Computed values

formula & symmetry & functional & unit cell volume [Å³] & number of atoms in the cell \\
\hline
Ni6Sn2Si & P-62m & r2SCAN & 118.4 & 9 \\
monoclinic AuKRbP & P2$_1$/m & PBEsol+D3(BJ) & 213.0 & 8 \\